Formula & Space group & Case & Theory & Mean IS (vs. CaSnO$_3$ or SnO$_2$) [mm/s] \\
\hline
Sn$_2$P$_2$O$_7$ & P$\bar{1}$ & Sn-119 Moessbauer spectrometry & r2SCAN+rVV10 & 3.34 \\
chromium tin selenide CrSn$_4$Se$_8$ & R$\bar{3}$m & Sn-119 Moessbauer spectrometry & r2SCAN+rVV10 & 2.22 \\
La2Pt3AgSn4 & P-4m2 & 119Sn Mössbauer spectrum & r²SCAN & 1.62 \\
Y$_2$Zr$_3$Sn$_4$ intermetallic & P2$_1$/c & Sn-119 Moessbauer spectrometry & r²SCAN & 1.77 \\
Y$_3$ZnSn$_3$ intermetallic & C2/m & Sn-119 Moessbauer spectrometry & r²SCAN & 1.86 \\
Y$_3$Ni$_2$Sn$_4$ intermetallic & C2/m & Sn-119 Moessbauer spectrometry & r²SCAN & 1.84 \\
Ca$_3$Y$_3$Sn$_4$ intermetallic & Amm2 & Sn-119 Moessbauer spectrometry & r²SCAN & 1.85 \\
La$_2$PdCu$_3$Sn$_4$ intermetallic & P$\bar{4}$m2 & Sn-119 Moessbauer spectrometry & r²SCAN & 1.83 \\